According to r2SCAN meta-GGA, Ag$_2$CuZnCl$_6$ [P1, no. 1] has a net spin moment of 0.10 μ_B/atom.
According to r2SCAN meta-GGA, BaCaSn$_2$Sb$_4$ [I4/mmm, no. 139] has a net spin moment of 0.00 μ_B/atom.